At the DFT-r2SCAN level, Al3As2Sb (Cmc21) shows a calculated density of 3.911 g cm⁻³, an average nearest-neighbour interatomic distance of 2.492 Å, a cell length a of 4.122 Å, a cell parameter along the b axis of 21.43 Å, a lattice parameter c of 6.779 Å and an average Al-site bond length (4 nearest neighbors) of 2.533 Å.